[r²SCAN] In8Mg3Ba3 (#71): DOS(E_F) = 0.30 per eV per atom
[WC] antifluorite Mg2C: theoretical E_gap = 0.7 eV
[PET-MAD-S 1.6 (machine-learned potential)] ScAgGa (P-6m2), +0.75% uniaxial strain along [1-100]: lowest optical-branch frequency at the BZ center (negative for an imaginary mode) = 75.54 1/cm
[r2SCAN+rVV10] Y3CaSe4 (#139): bulk modulus = 79 GPa
[HSE03] Li4Pt2Ba (#139): lowest optical-branch frequency at the BZ center (negative for an imaginary mode) = 36.44 1/cm
[r²SCAN] In6CdRb (#123): electron occupation of the 4p subshell per rubidium atom = 6.0, E_F-referenced center of mass of the occupied Rb 4p partial DOS = -12.27 eV, electron occupation of the 4d subshell per cadmium atom = 9.9, E_F-referenced center of mass of the occupied Cd 4d partial DOS = -9.40 eV, electron occupation of the 5s subshell per indium atom = 1.2, E_F-referenced center of mass of the occupied In 5s partial DOS = -5.40 eV
[HSE] Am4O3Br4 (#25): theoretical E_gap = 0.0 eV
[HSE] ordered Hf0.75Zr0.25O2 (#121), Co incorporated on the Hf sublattice (Co_Hf), 4d site at (0, 0.5, 0.25) (remark: further charges may be stable): (-2/-3) CTL above the VBM = 5.68 eV, (-2/-3) CTL below the CBM = 0.50 eV